[r2SCAN] 10^20.6 cm⁻³ Ga-doped germanium grown at a temperature of 700 °C (remark: in holes, at the solubility limit): log10 of the maximum achievable doping in cm⁻³ = 20.82